[LDA] cubic PdLa3Ba in No. 221: ΔEf = -0.07 eV per atom
[DD-RSH-CAM with spin-orbit coupling] orthorhombic Pb3B3O10N in No. 62, r2SCAN-optimized structure: calculated VBM–CBM gap = 5.70 eV
[r2SCAN] Ti2In5 in contact with InGaAs2 (001): specific interface energy γi = 0.62 J m⁻²
[r2SCAN] hexagonal InAu2Sr in No. 194: shear elastic modulus = 21.6 GPa, modulus of elasticity = 56.3 GPa, Poisson ratio = 0.30, D_calc = 9.99 g/cm³, bulk modulus −V(∂P/∂V) = 37.4 GPa, universal elastic anisotropy index = 1.5
[r2SCAN+D4] trigonal YTmO2BrCl in No. 156 (remark: 4f moments left out): net spin moment = 0.00 Bohr magnetons per atom
[HSE06] elemental silicon, migration of the Al_Si–V_Si pair, q=0, unpaired electrons: 1: migration barrier in all three dimensions = 1.68 eV
[PBEsol] cubic NiYLiSi in No. 216, lattice fixed to that of LiYPdSi (remark: without LO-TO splitting): highest-frequency Γ mode without LO–TO splitting = 359 cm^-1
[r2SCAN] MgGe(SO4)3 in R3c: ion-clamped dielectric constant = 2.51, ε_ion = 3.78, RI = 1.58, optical anisotropy Δn = 0.007, normal-incidence reflectivity from ε∞ = 0.051, electronic dipole polarizability = 17.3 Å³ per formula unit
[r2SCAN + SOC] trigonal NbBiSrO6 in No. 163: SOC-induced valence-band spin splitting = 0.00 meV, linear-in-k valence-band spin-splitting parameter = 0.00 eV Å, conduction-band spin splitting = 0.00 meV, conduction-band spin-splitting constant α = 0.00 eV Å
[Eliashberg theory (on r2SCAN's linear response, with PBEsol's spin-orbit correction)] monoclinic W2Ti2C3 in No. 12: Sommerfeld constant from r2SCAN with any spin-orbit coupling correction included = 7.39 mJ/(mol K²), anisotropic Eliashberg Tc (r2SCAN, with any spin-orbit correction) = 0.5 K, λ = 0.40, isotropic Migdal–Eliashberg critical temperature = 0.4 K, intrinsic London penetration depth from r²SCAN, with any correction for spin-orbit coupling = 60 nm, superconducting coherence length in the clean limit = 1033 nm
[r2SCAN] hexagonal Ga3CrSc3Ge2 in No. 189: occupation n_4p per Ga atom = 2.3, gallium 4p band centre (filled states only, Fermi level at zero) = -3.76 eV, occupation n_4s per Ge atom = 1.3, germanium 4s band centre (filled states only, Fermi level at zero) = -9.34 eV, occupation n_4p per Ge atom = 3.1, germanium 4p band centre (filled states only, Fermi level at zero) = -3.46 eV
[HSE06] cubic ordered In0.875Al0.125P in No. 216, oxygen dopant on a phosphorus site, at (0.88, 0.88, 0.88) on a 16e lattice site: (+1/0) donor level above the valence band = 1.27 eV, (+1/0) donor level below the conduction band = 0.42 eV, (0/−1) acceptor level above the valence band = 1.60 eV, (0/−1) acceptor level below the conduction band = 0.10 eV
[HSE06] Li2CoF4 in C2/m: largest magnitude of the magnetisation integrated over one Co-centred atomic sphere = 2.63 μB
[r2SCAN] rhombohedral Rh3Sm2Ge in No. 166: ΔEf = -0.91 eV per atom
[r2SCAN with HSE06 band edges] monoclinic palladium(II) selenate in No. 15, interstitial hydrogen, assuming phase equilibrium with the bulk decomposition products: E_form (EF at midgap) = 1.16 eV
[HSE06] α-aluminum(III) oxide, complex of an yttrium dopant on an aluminum site and a carbon dopant on an aluminum site (remark: C_Al–Y_Al(-4) has rearranged away from the named sites; the host may rearrange around C_Al–Y_Al(-4); C_Al–Y_Al(-5) can rearrange into a lower defect; C_Al–Y_Al(-5) has rearranged away from the named sites; the host may rearrange around C_Al–Y_Al(-5); C_Al–Y_Al(-5) may not be converged): (−4/−5) transition level above the valence band = 6.76 eV, (−4/−5) transition level below the conduction band = 1.34 eV